First-principles data

[DFT-LDA] ZrTiO4(010) slab in P2_1/m, #11, 7.2 Å slab: surface electron affinity = 4.2 eV
[rVV10] InGaS2, two-dimensional (2D) nanosheet, two monolayers stacked with a 180° twist, sulfur above indium (remark: doubtful): electron affinity = 5.1 eV
[r2SCAN meta-GGA] AlP, sheet: electron affinity = 2.7 eV
[r2SCAN meta-GGA] Hf2ZrS2Se4, two-dimensional (2D) nanosheet, +2.25% in-plane uniaxial strain perpendicular to the shortest lattice vector (remark: doubtful): electron affinity = 5.0 eV
[r2SCAN meta-GGA] zinc-blende CdO(110) slab, 3.5 Å slab: surface electron affinity = 4.6 eV
[SCAN] zincospiroffite (Zn2Te3O8), (001) face, 11.5 Å slab: surface electron affinity = 2.5 eV
[DFT-LDA] BiAsSeTe2 in R3m, #160, two-dimensional (2D) nanosheet, 2 ML (remark: doubtful): surface electron affinity = 4.8 eV
[GGA-PBE] Ga3Al2P2As3(100) slab in Imm2, #44, 8.0 Å slab (remark: doubtful: the k-points may have missed a band edge, or a crossing of bands): surface electron affinity = 4.1 eV
[HSE06@PBE] Hf4PtS8Se2 in Cm, sheet, 1 layer: surface electron affinity = 4.7 eV
[PBE+D3] In4GaP3As2(11-20) slab in R3m, #160, 6.2 Å slab: surface electron affinity = 4.6 eV
[DFT-LDA] Zn4Se2TeS in I-42m, (100) surface, 14.2 Å film: surface electron affinity = 4.3 eV
[r2SCAN meta-GGA] AgO(001) slab in P2_1/c, #14, 10.7 Å slab: surface electron affinity = 5.8 eV
[GGA-PBEsol] In2AlPAs2 in Imm2, (010) surface, 18.7 Å film: surface electron affinity = 4.1 eV
[HSE06 hybrid DFT] H2MnO2, two-dimensional (2D) nanosheet: electron affinity = 1.4 eV
[DFT-LDA] Mg2ZnO3 in Immm, (010) surface, 6.3 Å film: surface electron affinity = 3.0 eV
[GGA-PBE] Sn2CO2, sheet, +1.5% biaxial strain in its plane: electron affinity = 6.1 eV
[GGA-PBEsol] SnSSe, two-dimensional (2D) nanosheet, +2.4% in-plane biaxial strain (remark: doubtful): electron affinity = 5.2 eV
[PBE+D3(BJ)] SiO2 in Cc, (010) surface, 13.2 Å film: surface electron affinity = 5.1 eV [experiment: SiO2 (amorphous): surface electron affinity = 0.9 eV (298 K)]
[GGA-PBE] GaAlPSb, film with its surfaces parallel to the (11-20) planes, thickness t ≈ 8 Å (ordered-cell indices), N substitution at the outermost Sb sites: electron affinity = 3.9 eV
[GGA-PBEsol] CaC2-type BaO2(001) slab, 10.1 Å slab: surface electron affinity = 2.2 eV
[r2SCANh] KAgSb2S4(100) slab in C2, #5, 6.8 Å slab: surface electron affinity = 2.9 eV
[RPBE] BiOI, sheet, +3% uniaxial strain along a shortest lattice vector: electron affinity = 4.5 eV
[r2SCAN meta-GGA] ZrSSe, two-dimensional (2D) nanosheet (remark: doubtful): electron affinity = 5.1 eV
[HSE06@PBE] Pb3SSeTe(11-20) slab in P3m1, #156, 4.3 Å slab: surface electron affinity = 3.1 eV
[GGA-PBEsol] HfPt3S3Te2Se3, two-dimensional (2D) nanosheet (remark: doubtful): electron affinity = 4.7 eV
[DFT-LDA] Hg2STe(11-20) slab in R3m, #160, 4.3 Å slab: surface electron affinity = 4.1 eV
[GGA-PBEsol] AgBiS2(11-20) slab in R-3m, #166, 4.0 Å slab: surface electron affinity = 3.5 eV
[GGA-PBEsol] Mg2SnSiN4 in I-4, (100) surface, 4.7 Å film: surface electron affinity = 3.6 eV
[PW91] AgBP2S6 in C2, #5, two-dimensional (2D) nanosheet, layer number N = 1: surface electron affinity = 4.4 eV
[GGA-PBEsol] tetragonal LaVO4(110) slab in I4_1/amd, #141, 5.3 Å slab: surface electron affinity = 3.9 eV